First-principles data

Formula, Symmetry, System, Method, Remark, Result
Ag5BiF8, I-4m2, -, r2SCAN + spin-orbit coupling, "The holes are so heavy that they may hop rather than move in bands, which the calculation assumes", intrinsic carrier density at 900 K 1.1e+16 per cm³
TiSeTe, P3̄m1, -, OFR2, -, "near-Fermi-level density of states (DOS, window half-width ≈ 0.2 eV) 0.388 states/eV per atom"
NaBaTi2O6, P4/mmm, -, SevenNet-0 (machine-learned potential), -, min. optical phonon freq. at Γ (imag. as negative) -187.0 1/cm
TiN₃Cl₃, P1̄, "neutral V_Ti, 28 atoms per supercell, pure elements as reference", r2SCAN+D3(BJ), -, E_form 10.45 eV
SiCl₂, Pnma, -, r2SCAN+rVV10, -, bulk-to-shear modulus ratio 1.66; longitudinal speed of sound 3.25 km/s; transverse sound velocity 1.88 km/s; average elastic wave velocity vm 2.09 km/s; θD 207 K; minimum lattice thermal conductivity κ_min 0.43 W/m·K
Mg₄RhCu, P4/mcc, -, r2SCAN, -, crystallographic density Dx 3.99 g/cm^3; E_compound − E_competing phases 68 meV/atom; E_coh per atom 2.91 eV atom⁻¹; D(EF) 0.29 per eV per atom
Ge2HgS2Te, P-3m1, -, r2SCAN, -, formation energy per atom -0.04 eV atom⁻¹
TiIrAl3, P3m1, -, PET-MAD-S 1.6 (machine-learned potential), -, V/N 17.1 Å³/atom
GaAl₂(PO₄)₃, C2, -, HSE06, -, calculated bandgap 7.21 eV
BaCuScS₃, Cmcm, "La_Ba, at the allowed chemical potentials that minimize its formation energy", r2SCAN with HSE06 band edges, -, defect formation enthalpy with the Fermi energy at midgap 0.16 eV
Cs₃AlO₃, P2₁/c, evaluated at temperature T = 300 K, r2SCAN, -, heat-carrier mean free path (median) 4.0 nm; median phonon group velocity (heat-carrying modes) 1.3 km/s; median phonon lifetime (heat-carrying modes) 3.6 ps
Nb₂RuIr, P4/mmm, -, r2SCAN, -, worst-axis ρ0λ 5.76 ×10⁻¹⁶ Ω m²
La3Rh2Ge7, Cmmm, -, r2SCAN, -, worst-axis ρ0λ 38.0 ×10⁻¹⁶ Ω m²
zinc blende InP, F4̄3m, Be_In–Cd_In center, HSE06, shallow levels aren't counted, lowest stable net charge -2 e
Rb₃YNp₂Te₆, C2/m, -, r2SCAN+rVV10 shifted to the HSE06 gap, -, "n(589 nm) nearly ⊥ ab 2.60; n (λ = 589 nm, E at 30° to a) 2.92; refractive index at 589 nm for light polarized at 30° to b 3.57"
Ag₃Sc₃SnSe₈, R3̄m, -, r2SCAN, -, σ_abs/V for a small spherical nanoparticle in water at λ = 400–700 nm 5.4 μm²/μm³; σ_abs/V for a small spherical nanoparticle in water at λ = 700–1350 nm 0.80 μm²/μm³